r²SCAN predicts that PaCoPb (space group F-43m) has a magnetic moment of 0.00 μB per formula unit.
r²SCAN gives BiPd (space group R3, no. 146) a net moment of 0.00 μB per formula unit.
r²SCAN+rVV10 predicts that HgTe4Zn3 (space group Pmn21, no. 31) has a net moment of 0.00 μB per formula unit.
r²SCAN predicts that AgDySe2 (space group P212121, no. 19) (remark: 4f moments left out) has a magnetic moment per formula unit of 0.00 μB.